| compound | space group | theory | result |
|---|---|---|---|
| Pt3Mg4Sr2 | P-62m | r2SCAN | energy above the convex hull 5 meV atom⁻¹; cohesion energy 3.83 eV/atom; DOS(EF) 0.32 per eV per atom; unrenormalized Sommerfeld coefficient γ0 6.66 mJ/(mol K²); ρ 7.04 g/cc; formation energy with SOC -0.740 eV/atom |
| RuMnLaC2 | I-4m2 | r2SCAN | energy above the convex hull 150 meV atom⁻¹; cohesion energy 5.85 eV/atom; DOS(EF) 0.44 per eV per atom; unrenormalized Sommerfeld coefficient γ0 5.25 mJ/(mol K²); ρ 7.59 g/cc |
| IrRuVMg | F-43m | r2SCAN | energy above the convex hull 0.0 meV atom⁻¹; cohesion energy 5.40 eV/atom; DOS(EF) 0.09 per eV per atom; unrenormalized Sommerfeld coefficient γ0 0.88 mJ/(mol K²); ρ 11.07 g/cc; formation energy with SOC -0.448 eV/atom |
| GaCuAg2Se4 | I-4 | r2SCAN | energy above the convex hull 57 meV atom⁻¹; cohesion energy 3.12 eV/atom; DOS(EF) 0.84 per eV per atom; unrenormalized Sommerfeld coefficient γ0 15.84 mJ/(mol K²); ρ 5.80 g/cc |
| RuLaP | P213 | r2SCAN | energy above the convex hull 109 meV atom⁻¹; cohesion energy 5.64 eV/atom; DOS(EF) 0.39 per eV per atom; unrenormalized Sommerfeld coefficient γ0 2.73 mJ/(mol K²); ρ 7.23 g/cc |
| Zn5HfMg4 | P4/mmm | r2SCAN | energy above the convex hull 58 meV atom⁻¹; cohesion energy 2.17 eV/atom; DOS(EF) 0.30 per eV per atom; unrenormalized Sommerfeld coefficient γ0 7.1 mJ/(mol K²); ρ 5.78 g/cc; formation energy with SOC -0.109 eV/atom |
| Ru12Zr2Si7 | P-6 | r2SCAN | energy above the convex hull 70 meV atom⁻¹; cohesion energy 6.28 eV/atom; DOS(EF) 0.77 per eV per atom; unrenormalized Sommerfeld coefficient γ0 38.2 mJ/(mol K²); ρ 8.80 g/cc |
| GdNi12B6 | Cmc21 | r2SCAN | energy above the convex hull 0.0 meV atom⁻¹; cohesion energy 5.50 eV/atom; DOS(EF) 0.44 per eV per atom; unrenormalized Sommerfeld coefficient γ0 19.9 mJ/(mol K²); ρ 8.13 g/cc |
| Al4AuBa2Si3 | P-4m2 | r2SCAN | energy above the convex hull 90 meV atom⁻¹; cohesion energy 3.96 eV/atom; DOS(EF) 0.27 per eV per atom; unrenormalized Sommerfeld coefficient γ0 6.5 mJ/(mol K²); ρ 5.01 g/cc; formation energy with SOC -0.377 eV/atom |
| Zn4Zr3Sc | P4/mmm | r2SCAN | energy above the convex hull 6 meV atom⁻¹; cohesion energy 3.71 eV/atom; DOS(EF) 0.57 per eV per atom; unrenormalized Sommerfeld coefficient γ0 10.80 mJ/(mol K²); ρ 6.56 g/cc |
| CoPtSi4 | R-3m | r2SCAN | energy above the convex hull 0.0 meV atom⁻¹; cohesion energy 5.28 eV/atom; DOS(EF) 0.17 per eV per atom; unrenormalized Sommerfeld coefficient γ0 2.40 mJ/(mol K²); ρ 7.18 g/cc; formation energy with SOC -0.434 eV/atom |
| Sr6Rh2Au | P-31m | r2SCAN | energy above the convex hull 42 meV atom⁻¹; cohesion energy 3.08 eV/atom; DOS(EF) 0.60 per eV per atom; unrenormalized Sommerfeld coefficient γ0 12.78 mJ/(mol K²); ρ 4.52 g/cc; formation energy with SOC -0.289 eV/atom |
| Ga2MgSc | P4/mmm | r2SCAN | energy above the convex hull 0.0 meV atom⁻¹; cohesion energy 3.35 eV/atom; DOS(EF) 0.27 per eV per atom; unrenormalized Sommerfeld coefficient γ0 2.56 mJ/(mol K²); ρ 4.83 g/cc |
| Zn7V | Fm-3m | r2SCAN | energy above the convex hull 28 meV atom⁻¹; cohesion energy 1.90 eV/atom; DOS(EF) 0.36 per eV per atom; unrenormalized Sommerfeld coefficient γ0 6.72 mJ/(mol K²); ρ 7.44 g/cc |
| Al9Rh3La2 | Cmcm | r2SCAN | energy above the convex hull 0.0 meV atom⁻¹; cohesion energy 4.87 eV/atom; DOS(EF) 0.39 per eV per atom; unrenormalized Sommerfeld coefficient γ0 13.0 mJ/(mol K²); ρ 5.62 g/cc |
| AuY8Te4Se3 | R-3m | r2SCAN+rVV10 | energy above the convex hull 19 meV atom⁻¹; cohesion energy 5.23 eV/atom; DOS(EF) 0.52 per eV per atom; unrenormalized Sommerfeld coefficient γ0 19.5 mJ/(mol K²); ρ 6.41 g/cc; formation energy with SOC -1.693 eV/atom |
| Nb2P | Pmma | r2SCAN | energy above the convex hull 0.0 meV atom⁻¹; cohesion energy 6.35 eV/atom; DOS(EF) 0.41 per eV per atom; unrenormalized Sommerfeld coefficient γ0 2.88 mJ/(mol K²); ρ 7.51 g/cc |
| Sc5Ir2Au2 | Cmce | r2SCAN | energy above the convex hull 68 meV atom⁻¹; cohesion energy 5.44 eV/atom; DOS(EF) 0.67 per eV per atom; unrenormalized Sommerfeld coefficient γ0 14.31 mJ/(mol K²); ρ 9.34 g/cc; formation energy with SOC -0.873 eV/atom |
| Ni15CrSb4 | P4/mmm | r2SCAN | energy above the convex hull 38 meV atom⁻¹; cohesion energy 4.24 eV/atom; DOS(EF) 0.75 per eV per atom; unrenormalized Sommerfeld coefficient γ0 35.2 mJ/(mol K²); ρ 9.61 g/cc; formation energy with SOC -0.062 eV/atom |
| SnPd2Y | P63/mmc | r2SCAN | energy above the convex hull 0.0 meV atom⁻¹; cohesion energy 4.81 eV/atom; DOS(EF) 0.45 per eV per atom; unrenormalized Sommerfeld coefficient γ0 4.28 mJ/(mol K²); ρ 8.67 g/cc; formation energy with SOC -0.910 eV/atom |
| Y10Ge3Sb3 | P-62m | r2SCAN | energy above the convex hull 28 meV atom⁻¹; cohesion energy 4.77 eV/atom; DOS(EF) 0.62 per eV per atom; unrenormalized Sommerfeld coefficient γ0 23.5 mJ/(mol K²); ρ 5.78 g/cc; formation energy with SOC -0.995 eV/atom |
| RuNi3La2Si4 | P-4m2 | r2SCAN | energy above the convex hull 5 meV atom⁻¹; cohesion energy 5.49 eV/atom; DOS(EF) 0.41 per eV per atom; unrenormalized Sommerfeld coefficient γ0 9.6 mJ/(mol K²); ρ 6.77 g/cc |
| Sn2TeSe3 | Pmn21 | r2SCAN+rVV10 | energy above the convex hull 30 meV atom⁻¹; cohesion energy 3.28 eV/atom; DOS(EF) 0.03 per eV per atom; unrenormalized Sommerfeld coefficient γ0 0.42 mJ/(mol K²); ρ 5.99 g/cc; formation energy with SOC -0.349 eV/atom |
| Ti4GaN2S | P-6m2 | r2SCAN | energy above the convex hull 48 meV atom⁻¹; cohesion energy 5.79 eV/atom; DOS(EF) 0.52 per eV per atom; unrenormalized Sommerfeld coefficient γ0 9.76 mJ/(mol K²); ρ 5.32 g/cc |